{"compound": "C4 O1 Ti5", "space_group": "Immm", "system": "(001) surface plane, film 15.2 angstroms in thickness", "method": "PBEsol+DMFT", "largest lasting magnetic moment of any d shell in the paramagnetic regime [μB]": 0.103, "largest equal-time local magnetic moment of any d shell [μB]": 1.540, "m*/m_band": 1.140}
{"compound": "O7 Y2 Zr2", "space_group": "P-1", "method": "HSE06", "theoretical E_g [eV]": 5.57}
{"compound": "BaMoO3(110) (Pm-3m) on SrHfO3(001) (Pnma), coincidence cell 3", "method": "r2SCAN+rVV10", "shortest distance across the interface [angstrom]": 2.06, "interfacial dipole [eV]": -0.0716}
{"compound": "As1 Fe2 Mg1 O4", "space_group": "C2/c", "method": "HSE06", "theoretical E_g [eV]": 0.24}
{"compound": "S3 Zr1", "space_group": "Cmcm", "system": "n-type conduction", "method": "r2SCAN with spin–orbit coupling", "largest ratio of power factor to scattering time at room temperature [×10¹⁰ W/(m K² s)]": 6.1, "largest ratio of power factor to scattering time at 600 K [×10¹⁰ W/(m K² s)]": 15, "largest ratio of power factor to scattering time at 900 K [×10¹⁰ W/(m K² s)]": 36}
{"compound": "C8H8N6NiS2", "space_group": "P21/c", "method": "r2SCAN+rVV10 shifted to the HSE06 gap", "RI (long-wavelength limit)": 1.83, "optical permittivity ε_opt": 3.33, "refractive index n (λ = 589 nm)": 1.87, "Δn (long-wavelength limit)": 0.340, "Δn at 589 nm": 0.371, "V-number": 29}
{"compound": "C12H22O6Zn", "space_group": "P-1", "method": "r2SCAN+rVV10", "effective mass of electrons [m_e]": 4.10}
{"compound": "Bi4 P2 Se3", "space_group": "P-3m1", "system": "in the unit cell of Bi4As2Se3", "method": "HSE12", "theoretical minimum direct energy gap [eV]": 0.962}
{"compound": "C4H12N4O7Zn", "space_group": "P-1", "method": "r2SCAN+rVV10 shifted to the HSE06 gap", "principal refractive index at 589 nm (axis inclined 45° to c)": 1.61, "refractive index at 589 nm for light polarized in a second direction, also 45° from c": 1.62, "n(589 nm) at 31° from the b axis": 1.69}
{"compound": "PdSn–Ge(111) interface", "method": "r2SCAN with HSE06 band edges", "remark": "this method failed its lab check", "n-SBH [eV]": 0.69, "p-SBH [eV]": -0.04}
{"compound": "Ag1 Al2 Y6", "space_group": "Immm", "method": "r²SCAN", "average Bader charge of Y [e]": 1.09, "average Bader charge of Ag [e]": -2.45, "average Bader charge of Al [e]": -2.03}
{"compound": "Ag1 Ho1 Pb1", "space_group": "P6_3mc", "method": "r²SCAN", "principal EFG component V_zz at the Ag site [×10²¹ V/m²]": 0.68, "EFG asymmetry parameter η at the Ag site": 0.00, "principal EFG component V_zz at the Pb site [×10²¹ V/m²]": 11.9, "EFG asymmetry parameter η at the Pb site": 0.00}